{"compound": "CoCaSi2", "space_group": "R-3m, no. 166", "method": "DFT-r2SCAN", "unit cell volume (hexagonal axes) [Å³]": 205.6, "number of atoms in the cell": 12}